Simulation summary

When AgNiSe3 (silver nickel selenide) [C2/m, No. 12] is calculated with r²SCAN, the C11 is 95.8 GPa, the C12 is 47.8 GPa, the C13 is 52.6 GPa, the C22 is 100 GPa, the C23 is 57.7 GPa and the C33 is 150 GPa.